First-principles data

When cubic Sn$_{3}$SiGe$_{4}$ [P$\bar{4}$3m] is calculated with GGA-PBEsol, the unit-cell volume is 212.1 Å³ and the number of formula units Z is 1.

We ran LDA on trigonal K$_{3}$ClBr$_{2}$ [P$\bar{3}$m1] and found that its unit-cell volume (Z = 1) is 185.6 Å³.

We ran SevenNet-0 (machine-learned potential) on tetragonal PtRuMn$_{6}$N$_{2}$ [P4/mmm] and found that its unit-cell volume (Z = 1) is 114.8 Å³.

When Al3P2As [P3m1] is calculated with PET-OMAD-S (machine-learned potential), the unit-cell volume is 127.5 Å³, the number of formula units Z is 1 and the volume per atom is 21.24 Å³.

We ran optB88-vdW on hexagonal HgCdSeTe [P$\bar{6}$m2] and found that its unit-cell volume is 281.4 Å³ and its number of formula units Z is 2.

We ran PET-MAD-S 1.6 (machine-learned potential) on Si-I and found that its unit-cell volume (8 atoms) is 161.4 Å³.

When tetragonal AlRhPdTa [I4/mmm] is calculated with SCAN+rVV10, the unit-cell volume (Z = 4) is 229.1 Å³ and the volume per atom is 14.32 Å³.

We ran CHGNet 0.3.0 (machine-learned potential) on CuPt-ordered In$_{0.5}$Ga$_{0.5}$Sb and found that its unit-cell volume (hexagonal axes) is 397.6 Å³, its number of atoms in the cell is 12 and its volume per atom is 33.13 Å³.